Computed values

At the r2SCAN+rVV10 level, K2La2SnS6 (C2/m) shows a band centre from the valence band top (filled shells, Sn 5s) of -7.00 eV, an electrons per atom (filled shells, Sn 5p) of 1.9, an electrons per atom (filled shells, S 3p) of 4.8 and a band centre from the valence band top (filled shells, S 3p) of -1.11 eV.

According to DFT-r2SCAN, Mg2HfZrN4 (P2/m) has an elastic constant (C46) of -51.3 GPa.